Computed values

Zn4SSe3 (Cm) (-1.5% biaxial strain in the (001) plane, other dimensions held) was studied in DFT-PBEsol, where its lowest optical phonon frequency at Γ (imaginary shown as negative) equals 51.64 cm-1, its ⟨ε_∞⟩ equals 7.039 and its zero-frequency electronic refractive index (directional average) equals 2.653.
Within MACE-MPA-0 (machine-learned potential), BaPdNiSi (R3m) is found to have a lowest optical phonon frequency at Γ (imaginary shown as negative) of 48.36 cm-1.
AcMgGeBr (R-3m, no. 166) (under 1 GPa) was studied in HSE06+D3(BJ), where its lowest optical phonon frequency at Γ (imaginary shown as negative) equals 40.15 cm-1.
Within DFT (r2SCAN), LiCd2GaS4 (lithium cadmium gallium sulfide) (I-42m, no. 121) is found to have a lowest optical phonon frequency at Γ (imaginary shown as negative) of 67.52 cm-1.
YIn4N5 (yttrium indium nitride) (I-4m2, no. 119) was studied in PET-OMat-S (machine-learned potential), where its lowest optical phonon frequency at Γ (imaginary shown as negative) equals 69.08 cm-1.
Within hybrid DFT (HSE06), ordered Ga0.75Al0.25P0.5Sb0.5 (Cmm2, no. 35) (+3% uniaxial deformation along [001]) is found to have a lowest optical phonon frequency at Γ (imaginary shown as negative) of 72.87 cm-1.
Within DFT-PBEsol, AgCuPS4 (I-4) is found to have a lowest optical phonon frequency at Γ (imaginary shown as negative) of 53.45 cm-1.
Within DFT (r2SCAN), Mg2Be2OTe3 (P-4m2, no. 115) is found to have a lowest optical phonon frequency at Γ (imaginary shown as negative) of -542.1 cm-1.
Pb3S2Se (I4/mmm) (at 1 GPa) was studied in DFT-PBEsol, where its lowest optical phonon frequency at Γ (imaginary shown as negative) equals 31.49 cm-1.
Within DFT-PBEsol, ordered AlP0.25As0.5Sb0.25 (R3m, no. 160) (under 6 GPa) is found to have a lowest optical phonon frequency at Γ (imaginary shown as negative) of 38.73 cm-1, an isotropic average of the lattice thermal conductivity tensor at room temperature of 14.26 W/m-K, a phonon thermal conductivity perpendicular to the c-axis at room temperature of 17.96 W/m-K and an average lattice thermal conductivity of the isotopically pure crystal at room temperature of 14.32 W/m-K.
In2BSb3 (P3m1) was studied in DFT-PBEsol, where its lowest optical phonon frequency at Γ (imaginary shown as negative) equals 22.48 cm-1.
α-GeTe (R3m) (+1% uniaxial strain along [1-100], other dimensions held) was studied in DFT (LDA), where its lowest optical phonon frequency at Γ (imaginary shown as negative) equals 78.94 cm-1.